First-principles data

Q: What does r2SCAN with HSE06 band edges give for Mg<sub>Y</sub> in trigonal O<sub>2</sub>SY<sub>2</sub> (defect formation energy minimized over growth conditions) (remark: further charges may be stable)?
A: The formation energy with Fermi level at valence band top (charge 0) is 2.27 eV and the formation energy with Fermi level at valence band top (charge -1) is 2.78 eV.